Computed values

monoclinic V2Pd8Al intermetallic (C2/m, monoclinic) by r²SCAN → 44 component of the elastic stiffness tensor in Voigt notation 91.6 GPa, 55 component of the elastic stiffness tensor in Voigt notation 37.2 GPa, 66 component of the elastic stiffness tensor in Voigt notation 86.8 GPa, 15 component of the elastic stiffness tensor in Voigt notation -17.4 GPa, 25 component of the elastic stiffness tensor in Voigt notation -3.9 GPa, 35 component of the elastic stiffness tensor in Voigt notation 13.3 GPa
orthorhombic barium magnesium silicide Ba3MgSi2 (Ibam, orthorhombic) by r²SCAN → 44 component of the elastic stiffness tensor in Voigt notation 14.3 GPa, 55 component of the elastic stiffness tensor in Voigt notation 20.6 GPa, 66 component of the elastic stiffness tensor in Voigt notation 20.9 GPa
orthorhombic iridium copper boride Ir4Cu2B3 (Amm2, orthorhombic) by r²SCAN → 11 component of the elastic stiffness tensor in Voigt notation 534 GPa, 12 component of the elastic stiffness tensor in Voigt notation 171 GPa, 13 component of the elastic stiffness tensor in Voigt notation 186 GPa, 22 component of the elastic stiffness tensor in Voigt notation 479 GPa, 23 component of the elastic stiffness tensor in Voigt notation 197 GPa, 33 component of the elastic stiffness tensor in Voigt notation 325 GPa
SrAgAu (C2/m) by r²SCAN → 46 component of the elastic stiffness tensor in Voigt notation 2.6 GPa